First-principles data

Within r2SCAN, Sr2Au3Sn4Ge [P-4m2] is found to have an absorption of a small sphere in water (400 to 700 nm) of 16 μm²/μm³ and an absorption of a small sphere in water (700 to 1350 nm) of 5.8 μm²/μm³.
Within r2SCAN, RhNb$_3$S$_6$ [P6$_3$22, #182] is found to have an absorption of a small sphere in water (400 to 700 nm) of 11 μm²/μm³ and an absorption of a small sphere in water (700 to 1350 nm) of 6.2 μm²/μm³.